Q: What does DFT (r2SCAN) give for Zr2CuN [Cmcm, #63]?
A: The Zr 4d projected DOS at the Fermi level (states/eV per Zr atom) is 0.50, the Cu 3d projected DOS at the Fermi level (states/eV per Cu atom) is 0.062 and the N 2p projected DOS at the Fermi level (states/eV per N atom) is 0.065.

Q: What does DFT (r2SCAN) give for La6Mg3N [R-3m, #166]?
A: The La 5d projected DOS at the Fermi level (states/eV per La atom) is 1.07, the La 4f projected DOS at the Fermi level (states/eV per La atom) is 0.099 and the N 2p projected DOS at the Fermi level (states/eV per N atom) is 0.090.

Q: What does r2SCAN+rVV10 give for La6GeSb2Se3 [C2/m, #12]?
A: The La 5d projected DOS at the Fermi level (states/eV per La atom) is 0.52, the La 4f projected DOS at the Fermi level (states/eV per La atom) is 0.081, the Ge 4s projected DOS at the Fermi level (states/eV per Ge atom) is 0.001, the Ge 4p projected DOS at the Fermi level (states/eV per Ge atom) is 0.12, the Sb 5s projected DOS at the Fermi level (states/eV per Sb atom) is 0.001 and the Sb 5p projected DOS at the Fermi level (states/eV per Sb atom) is 0.085.

Task: estimate the DFT (r2SCAN) result for beta-W-type Nb3In.
Answer: Nb 4d projected DOS at the Fermi level (states/eV per Nb atom) 1.81, In 5s projected DOS at the Fermi level (states/eV per In atom) 0.043 and In 5p projected DOS at the Fermi level (states/eV per In atom) 0.49

Task: estimate the DFT (r2SCAN) result for LaCeNi2Ge4 [Amm2].
Answer: Ge 4p projected DOS at the Fermi level (states/eV per Ge atom) 0.23

Task: estimate the DFT (r2SCAN) result for MgAlF6 [Fm-3m].
Answer: Al 3p projected DOS at the Fermi level (states/eV per Al atom) 0.005 and F 2p projected DOS at the Fermi level (states/eV per F atom) 0.82

Q: What does DFT (r2SCAN) give for Sr10RhRu4O20 [I4/m, #87]?
A: The Sr 4d projected DOS at the Fermi level (states/eV per Sr atom) is 0.007, the Rh 4d projected DOS at the Fermi level (states/eV per Rh atom) is 0.26, the Ru 4d projected DOS at the Fermi level (states/eV per Ru atom) is 0.31 and the O 2p projected DOS at the Fermi level (states/eV per O atom) is 0.036.

Task: estimate the DFT (r2SCAN) result for CaY2ScS4 [P2/m, #10].
Answer: Ca 3d projected DOS at the Fermi level (states/eV per Ca atom) 0.24, Y 4d projected DOS at the Fermi level (states/eV per Y atom) 0.75, Sc 3d projected DOS at the Fermi level (states/eV per Sc atom) 1.08 and S 3p projected DOS at the Fermi level (states/eV per S atom) 0.063

Q: What does DFT (r2SCAN) give for Yb5Au3 [I4/mcm, #140]?
A: The Yb 5d projected DOS at the Fermi level (states/eV per Yb atom) is 0.56, the Yb 4f projected DOS at the Fermi level (states/eV per Yb atom) is 0.62 and the Au 5d projected DOS at the Fermi level (states/eV per Au atom) is 0.056.

Task: estimate the DFT (r2SCAN) result for Ga7Al3 [C2/m].
Answer: Ga 4s projected DOS at the Fermi level (states/eV per Ga atom) 0.12, Ga 4p projected DOS at the Fermi level (states/eV per Ga atom) 0.24 and Al 3p projected DOS at the Fermi level (states/eV per Al atom) 0.22

Task: estimate the DFT (r2SCAN) result for ScPdIn2 [Cmcm].
Answer: Sc 3d projected DOS at the Fermi level (states/eV per Sc atom) 0.85, Pd 4d projected DOS at the Fermi level (states/eV per Pd atom) 0.12, In 5s projected DOS at the Fermi level (states/eV per In atom) 0.026 and In 5p projected DOS at the Fermi level (states/eV per In atom) 0.25

Q: What does DFT (r2SCAN) give for TaV4Ru5 [P4/mmm, #123]?
A: The Ta 5d projected DOS at the Fermi level (states/eV per Ta atom) is 0.58, the V 3d projected DOS at the Fermi level (states/eV per V atom) is 1.31 and the Ru 4d projected DOS at the Fermi level (states/eV per Ru atom) is 0.53.

Q: What does DFT (r2SCAN) give for Sc3IrPd2 [P4/mmm]?
A: The Sc 3d projected DOS at the Fermi level (states/eV per Sc atom) is 0.50, the Ir 5d projected DOS at the Fermi level (states/eV per Ir atom) is 0.37 and the Pd 4d projected DOS at the Fermi level (states/eV per Pd atom) is 0.19.

Q: What does DFT (r2SCAN) give for Y2Mg3Au4 [P-3m1]?
A: The Y 4d projected DOS at the Fermi level (states/eV per Y atom) is 1.09 and the Au 5d projected DOS at the Fermi level (states/eV per Au atom) is 0.063.

Task: estimate the DFT (r2SCAN) result for VNi9Ga2 [P4/mmm].
Answer: V 3d projected DOS at the Fermi level (states/eV per V atom) 0.25, Ni 3d projected DOS at the Fermi level (states/eV per Ni atom) 0.63, Ga 4s projected DOS at the Fermi level (states/eV per Ga atom) 0.027 and Ga 4p projected DOS at the Fermi level (states/eV per Ga atom) 0.098

Q: What does DFT (r2SCAN) give for BaPd5In2 [Immm, #71]?
A: The Ba 5d projected DOS at the Fermi level (states/eV per Ba atom) is 0.30, the Pd 4d projected DOS at the Fermi level (states/eV per Pd atom) is 0.18, the In 5s projected DOS at the Fermi level (states/eV per In atom) is 0.076 and the In 5p projected DOS at the Fermi level (states/eV per In atom) is 0.39.

Task: estimate the DFT (r2SCAN) result for Hf2Pd2Ag2InAl [P-4m2].
Answer: Hf 5d projected DOS at the Fermi level (states/eV per Hf atom) 0.79, Pd 4d projected DOS at the Fermi level (states/eV per Pd atom) 0.17, Ag 4d projected DOS at the Fermi level (states/eV per Ag atom) 0.078, In 5s projected DOS at the Fermi level (states/eV per In atom) 0.017, In 5p projected DOS at the Fermi level (states/eV per In atom) 0.20 and Al 3p projected DOS at the Fermi level (states/eV per Al atom) 0.29

Task: estimate the DFT (r2SCAN) result for ZrCo2Ga5 [I4/mmm, #139].
Answer: Zr 4d projected DOS at the Fermi level (states/eV per Zr atom) 0.61, Co 3d projected DOS at the Fermi level (states/eV per Co atom) 0.77, Ga 4s projected DOS at the Fermi level (states/eV per Ga atom) 0.024 and Ga 4p projected DOS at the Fermi level (states/eV per Ga atom) 0.14

Q: What does DFT (r2SCAN) give for CaCeCuS4 [P21/m]?
A: The Ca 3d projected DOS at the Fermi level (states/eV per Ca atom) is 0.009, the Ce 5d projected DOS at the Fermi level (states/eV per Ce atom) is 0.032, the Ce 4f projected DOS at the Fermi level (states/eV per Ce atom) is 2.20, the Cu 3d projected DOS at the Fermi level (states/eV per Cu atom) is 0.085 and the S 3p projected DOS at the Fermi level (states/eV per S atom) is 0.078.

Task: estimate the DFT (r2SCAN) result for Pd2Zn [I4/mmm, #139].
Answer: Pd 4d projected DOS at the Fermi level (states/eV per Pd atom) 0.25 and Zn 3d projected DOS at the Fermi level (states/eV per Zn atom) 0.007

Q: What does DFT (r2SCAN) give for Sc3In3TiS8 [R-3m, #166]?
A: The Sc 3d projected DOS at the Fermi level (states/eV per Sc atom) is 0.021, the In 5s projected DOS at the Fermi level (states/eV per In atom) is 0.009, the In 5p projected DOS at the Fermi level (states/eV per In atom) is 0.008, the Ti 3d projected DOS at the Fermi level (states/eV per Ti atom) is 0.16 and the S 3p projected DOS at the Fermi level (states/eV per S atom) is 0.009.

Task: estimate the DFT (r2SCAN) result for ZrPd9Cu2 [P4/mmm, #123].
Answer: Zr 4d projected DOS at the Fermi level (states/eV per Zr atom) 0.43, Pd 4d projected DOS at the Fermi level (states/eV per Pd atom) 0.88 and Cu 3d projected DOS at the Fermi level (states/eV per Cu atom) 0.18

Task: estimate the DFT (r2SCAN) result for Cu2AuSi [Pmm2, #25].
Answer: Cu 3d projected DOS at the Fermi level (states/eV per Cu atom) 0.10, Au 5d projected DOS at the Fermi level (states/eV per Au atom) 0.091 and Si 3p projected DOS at the Fermi level (states/eV per Si atom) 0.38

Q: What does DFT (r2SCAN) give for Hf5Co2Pt [I4/mcm, #140]?
A: The Hf 5d projected DOS at the Fermi level (states/eV per Hf atom) is 1.10, the Co 3d projected DOS at the Fermi level (states/eV per Co atom) is 0.89 and the Pt 5d projected DOS at the Fermi level (states/eV per Pt atom) is 0.24.

Task: estimate the DFT (r2SCAN) result for HfZnGaAl [Pmmm].
Answer: Hf 5d projected DOS at the Fermi level (states/eV per Hf atom) 0.48, Zn 3d projected DOS at the Fermi level (states/eV per Zn atom) 0.011, Ga 4s projected DOS at the Fermi level (states/eV per Ga atom) 0.015, Ga 4p projected DOS at the Fermi level (states/eV per Ga atom) 0.14 and Al 3p projected DOS at the Fermi level (states/eV per Al atom) 0.13

Q: What does DFT (r2SCAN) give for TaAl7 [Fm-3m]?
A: The Ta 5d projected DOS at the Fermi level (states/eV per Ta atom) is 1.38 and the Al 3p projected DOS at the Fermi level (states/eV per Al atom) is 0.27.

Q: What does r2SCAN+rVV10 give for RuSb2Te [Immm, #71]?
A: The Ru 4d projected DOS at the Fermi level (states/eV per Ru atom) is 0.054, the Sb 5s projected DOS at the Fermi level (states/eV per Sb atom) is 0.004, the Sb 5p projected DOS at the Fermi level (states/eV per Sb atom) is 0.040, the Te 5s projected DOS at the Fermi level (states/eV per Te atom) is 0.009 and the Te 5p projected DOS at the Fermi level (states/eV per Te atom) is 0.071.

Task: estimate the DFT (r2SCAN) result for Pd8GaAl2 [C2/m, #12].
Answer: Pd 4d projected DOS at the Fermi level (states/eV per Pd atom) 0.25, Ga 4s projected DOS at the Fermi level (states/eV per Ga atom) 0.085, Ga 4p projected DOS at the Fermi level (states/eV per Ga atom) 0.33 and Al 3p projected DOS at the Fermi level (states/eV per Al atom) 0.33

Task: estimate the DFT (r2SCAN) result for Pt3Ge2 [Pnma, #62].
Answer: Pt 5d projected DOS at the Fermi level (states/eV per Pt atom) 0.25, Ge 4s projected DOS at the Fermi level (states/eV per Ge atom) 0.064 and Ge 4p projected DOS at the Fermi level (states/eV per Ge atom) 0.23

Q: What does DFT (r2SCAN) give for SrRhIrGa2 [I-4m2, #119]?
A: The Sr 4d projected DOS at the Fermi level (states/eV per Sr atom) is 0.14, the Rh 4d projected DOS at the Fermi level (states/eV per Rh atom) is 0.11, the Ir 5d projected DOS at the Fermi level (states/eV per Ir atom) is 0.15, the Ga 4s projected DOS at the Fermi level (states/eV per Ga atom) is 0.029 and the Ga 4p projected DOS at the Fermi level (states/eV per Ga atom) is 0.24.

Q: What does DFT (r2SCAN) give for Mo3ReBe8 [P3m1, #156]?
A: The Mo 4d projected DOS at the Fermi level (states/eV per Mo atom) is 0.50 and the Re 5d projected DOS at the Fermi level (states/eV per Re atom) is 0.43.

Q: What does DFT (r2SCAN) give for Ta4CoAs [P4/mcc]?
A: The Ta 5d projected DOS at the Fermi level (states/eV per Ta atom) is 0.43, the Co 3d projected DOS at the Fermi level (states/eV per Co atom) is 0.37, the As 4s projected DOS at the Fermi level (states/eV per As atom) is 0.013 and the As 4p projected DOS at the Fermi level (states/eV per As atom) is 0.028.